calcium arsenide (CaAs$_3$) (C2/m, monoclinic) was studied in r2SCAN, where its formation energy equals -0.68 eV per atom.
Within PET-OMat-S (machine-learned potential), InGa2BAs3P (Cm) is found to have a formation energy of -0.09 eV per atom.